LaPd2In (space group #194) / r2SCAN / phonon-limited resistivity at 300 K along the best direction 15.96 μΩ cm